DFT results

Nb₂O₅ (I4/mmm, no. 139)
functional: DFT-PBEsol
volume of the conventional unit cell (Z = 2): 266.6 Å³

BeZn₄S₅ (I-4m2, no. 119)
functional: DFT-r2SCAN
volume of the conventional unit cell: 369.7 Å³
number of atoms in the cell: 20

La₄Pd₅In (P4/mmm, no. 123)
functional: r²SCAN+SOC
volume of the conventional unit cell: 232.6 Å³
number of formula units Z: 1

Sc₃HfIn (P2₁/m, no. 11)
functional: DFT-r2SCAN
volume of the conventional unit cell: 229.7 Å³
number of atoms in the cell: 10
volume per atom: 22.97 Å³

KLiCdS₂ (C2/m, no. 12)
functional: DFT-PBEsol
volume of the conventional unit cell: 482.9 Å³
number of atoms in the cell: 20

Fe₇Co (I4/mmm, no. 139)
functional: EAM (force field)
volume of the conventional unit cell (Z = 2): 186.4 Å³
volume per atom: 11.65 Å³

KSnSeS2 (P1)
functional: r²SCAN+D3(BJ)
volume of the conventional unit cell: 280.8 Å³
number of formula units Z: 2
volume per atom: 28.08 Å³

Tl3MnCl5 (I4/mcm)
functional: DFT-HSE06
volume of the conventional unit cell: 1098 Å³
number of atoms in the cell: 36

In₄AsP₃ (Amm2, no. 38)
functional: DFT-HSE06
volume of the conventional unit cell: 421.8 Å³
number of formula units Z: 2

BaSnWO₆ (P312, no. 149)
functional: PBE0
volume of the conventional unit cell (Z = 1): 141.6 Å³

Mo2Cr3Fe (R-3m)
functional: PET-OMat-S (machine-learned potential)
volume of the conventional unit cell (hexagonal axes, 18 atoms): 231.1 Å³

AgZnInSe₃ (Cm, no. 8)
functional: DFT-r2SCAN
volume of the conventional unit cell (Z = 2): 314.2 Å³

Sr₂NiSi₂ (C2/m, no. 12)
functional: DFT-r2SCAN
volume of the conventional unit cell: 501.8 Å³
number of formula units Z: 4

MoP (P6₃/mmc, no. 194)
functional: DFT-HSE06
volume of the conventional unit cell (4 atoms): 56.43 Å³
volume per atom: 14.11 Å³

W₃Ge₂Si₄ (C222, no. 21)
functional: SevenNet-l3i5 (machine-learned potential)
volume of the conventional unit cell (18 atoms): 258.3 Å³

Na2TaNbO6 (P4/mmm)
functional: SevenNet-l3i5 (machine-learned potential)
volume of the conventional unit cell (10 atoms): 127.6 Å³